HSE06+D3 run on C₂H₆Cl₅SeTa in Cmc2₁, at 1 GPa finished: longest H–neighbour distance in the first coordination sphere = 1.087 angstrom, ΔV/V = -9.010 %